DFT results

[DFT (r2SCAN)] TiMnRuSb (space group F-43m): net magnetic moment = 0.00 μB/formula unit
[DFT (r2SCAN)] Sc13N15 (space group P4/mmm): net magnetic moment = 0.00 μB/formula unit
[DFT (r2SCAN)] CsWN2 (space group Fd-3m): magnetic moment = 0.00 μB per formula unit
[OFR2] UCuAs2 (space group P4/nmm) (remark: other calculations of this phase find no net moment): net magnetic moment = 2.21 μB per formula unit
[r2SCAN+U] Ra2CrVO6 (space group Fm-3m): net moment = 0.00 μB/formula unit
[DFT (r2SCAN)] Os4Al7Ge (space group P4mm): magnetic moment per formula unit = 0.00 μB
[DFT (r2SCAN)] CsV(CO3)2 (space group R-3): magnetic moment per formula unit = 0.00 μB
[DFT (r2SCAN)] NaPd2Ag (space group I4/mmm): total magnetic moment = 0.00 μB per formula unit